YScMn$_{2}$O$_{6}$ (space group P$\bar{3}$m1) by MACE-MPA-0 (machine-learned potential) (remark: not the ground state) -> unit cell volume (Z = 1) 123.7 Å³
Rb$_{2}$NaGaI$_{4}$ (space group P2/m) by r2SCAN+rVV10 -> unit cell volume 327.0 Å³, number of formula units Z 1
YAs$_{3}$S$_{6}$ (space group R$\bar{3}$) by r2SCAN+rVV10 -> unit cell volume (hexagonal axes, Z = 6) 1559 Å³
Cu$_{2}$MnHfS$_{4}$ (space group Fmm2) by HISS -> unit cell volume 666.3 Å³, number of formula units Z 4